Computed values

Crystal  Method  Remark  Result
Fm-3m TiN(100)/Pnma PbCl2(100) junction  r²SCAN+rVV10  this method failed a lab check: work of separation  work of separation 0.66 J m⁻²
C2/m CuAl(001)/I4/mmm BaO2(001) junction  r²SCAN+rVV10  this method failed a lab check: work of separation  work of separation 4.60 J m⁻²
Pm-3m ScRh3(110)/R3c BiFeO3(11-20) junction  r²SCAN+rVV10  this method failed a lab check: work of separation  work of separation 3.26 J m⁻²
P4/nmm Bi2OS2(001)/I-42m Cu2ZnSiTe4(001) junction  r²SCAN+rVV10  -  work of separation 0.45 J m⁻²; minimum interfacial distance 2.26 angstrom